Calculated properties

At the r²SCAN, harmonic level, Rh4Zn3Sn (P4/mmm) shows an RMS displacement of Zn along one axis at 298 K (r2SCAN) of 0.073 Å.

At the mBJ level, Sn2BiNbO6 (R3) (+3% strain applied along the [11-20] axis) shows a computed Eg^dir of 2.566 eV.

At the r2SCAN level, WTiSiGe3 (C2) shows a lattice constant a of 4.833 Å, a cell length b of 8.660 Å, a unit-cell parameter c of 4.944 Å, a ρ_calc of 8.784 g/cc, an average nearest-neighbor distance of 2.553 Å and a W–neighbour distance averaged over the 14 closest atoms of 2.902 Å.

According to r²SCAN+rVV10, cubic PbSe(100) on top of rock-salt KF(100) has a W_sep of 0.287 J/m², a shortest interfacial contact distance of 2.48 Å and an interface dipole of 1.31 eV.

At the r²SCAN with HSE06 band edges level, a S vacancy (V_{S}) in lanthanum copper oxysulfide (P4/nmm) (defect formation energy minimized over growth conditions) (remark: further charges may be stable) shows a defect formation energy ΔHD,q (q = +2, EF = EV) of 0.85 eV, a defect formation energy ΔHD,q (q = 0, EF = EV) of 2.22 eV, a defect formation energy ΔHD,q (q = -1, EF = EV) of 4.78 eV and a defect formation energy ΔHD,q (q = -2, EF = EV) of 7.26 eV.

At the r²SCAN+U level, Ba2MnNbO6 (I4/mmm) shows a mean atoms-in-molecules (AIM) charge on Ba of 1.59 e, a mean atoms-in-molecules (AIM) charge on Mn of 1.84 e, a mean atoms-in-molecules (AIM) charge on Nb of 2.81 e and a mean atoms-in-molecules (AIM) charge on O of -1.30 e.

At the r2SCAN level, TmBi2O4Br (P4/mmm) shows a distance between the nearest bismuth and oxygen atoms of 2.22 Å, a distance between the nearest thulium and oxygen atoms of 2.35 Å and a distance between the nearest bismuth and bromine atoms of 3.47 Å.

At the r²SCAN+rVV10 level, orthorhombic TiGe2(111) on top of tetragonal AlInAs2(100) [zincblende (110)] (remark: this method failed a lab check: work of separation) shows a W_sep of 0.93 J/m².

According to r²SCAN+rVV10, ordered Sn0.75Ge0.25O (P1) has a ρ_calc of 5.662 g/cc, an average nearest-neighbor distance of 2.009 Å, a lattice constant a of 4.975 Å, a cell length b of 5.259 Å, a unit-cell parameter c of 5.526 Å and a Ge–neighbour distance averaged over the 3 closest atoms of 1.910 Å.

At the r2SCAN level, Cu3TaTe2S2 (Cmm2) shows a first moment of the normalized copper partial phonon density of states of 128 cm-1, a first moment of the normalized tantalum partial phonon density of states of 155 cm-1, a first moment of the normalized tellurium partial phonon density of states of 123 cm-1 and a first moment of the normalized sulfur partial phonon density of states of 271 cm-1.

According to r2SCAN, the (102) surface of MgHgZn2S4 (I-42m) (ending in MgHgZn2S4 over MgHgZn2S4, from the bulk band edges) has a surface ionization potential of 6.3 eV.

At the r2SCAN level, the 119Sn Mössbauer spectrum of UAu2Sn (I4/mmm) shows a Sn isomer shift δ (vs. CaSnO3 or SnO2) of 2.02 mm/s, a quadrupole splitting (QS) at the Sn site of -0.66 mm/s, a main component Vzz of the EFG tensor at Sn of 7.91 ×10²¹ V/m² and a tin electric field gradient (EFG) asymmetry parameter of 0.00.

At the r²SCAN+rVV10 level, K5USe5 (C2/m) shows a V/N of 34 Å^3/atom.

At the r2SCAN level, TiNbGe2Sb2 (P4mm) shows an ε2^inter(3 eV) of 26 and an ε2^inter(5 eV) of 15.

At the r2SCAN level, Pd8Sn2As (P4/mmm) shows a Fermi-level DOS including spin-orbit effects of 0.41 per eV per atom.

According to r2SCAN, Ba2YPd4Sn3 (P-4m2) has an ε2^inter(3 eV) of 6.9 and an ε2^inter(5 eV) of 6.1.

At the r2SCAN level, CaCuIn2 (Cmcm) shows an electron-phonon interaction constant λel-ph of 0.26, a Σλ_ν/λ for the three lowest phonon branches (ν = 1–3) of 27 %, a Tc of 0.00 K, an anisotropic Tc of 0.00 K, an electronic specific heat coefficient γ including electron-phonon enhancement of 3.4 mJ/(K² mol of formula units) and a N(EF) for both spins of 0.29 per eV per atom.

According to r²SCAN+rVV10, a-Se-In-Ag-As (14 at.% In, 9 at.% Ag and 5 at.% As, balance Se) (remark: a learned potential made the glass) has a density d of 5.26 g/cc.

According to r²SCAN+rVV10 shifted to the HSE06 gap, CsPaSb2 (R-3m) has a computed energy difference ΔE (absorption onset minus band gap) of 0.16 eV, a direct absorption onset at α = 10 μm⁻¹ of 1.71 eV, a direct absorption coefficient at 589 nm of 20 per μm and an ideal solar cell efficiency η (thickness L = 0.5 μm, direct absorption) of 26.7 %.

At the r2SCAN level, Ba2Pd6InAs (R-3m) shows an occupation n_5p per Ba atom of 6.0, a mean energy of the filled barium 5p states measured from the Fermi level of -13.67 eV, an occupation n_4d per Pd atom of 9.5, a mean energy of the filled palladium 4d states measured from the Fermi level of -2.48 eV, an occupation n_5s per In atom of 1.2 and a mean energy of the filled indium 5s states measured from the Fermi level of -6.04 eV.

At the r²SCAN+rVV10 level, Sr3InBi3 (Pnma) shows a V/N of 36 Å^3/atom.

At the r2SCAN level, Mo3Fe (Cmmm) shows a spectral width of the indefinite-permittivity range of 0.00 eV and an average interband ε₂ between 800 and 2500 nm of 56.

At the r²SCAN with HSE06 band edges level, N on the Ga site (N_{Ga}) in Ga2AlN3 (Imm2) (defect formation energy minimized over growth conditions) shows a formation energy with the Fermi level at midgap of 8.83 eV.

At the r²SCAN+rVV10 level, SmPdGa3 (I-4m2) shows an elongation ratio of the Wulff shape of 1, a flatness of the equilibrium crystal habit of 1.1, a relative area of the most exposed facet family in the Wulff construction of 46 %, an area-weighted mean surface energy from the Wulff construction of 1.39 J/m², a formation energy of a 5 nm nanoparticle of -0.556 eV atom⁻¹ and a sphericity of the equilibrium crystal shape of 0.94.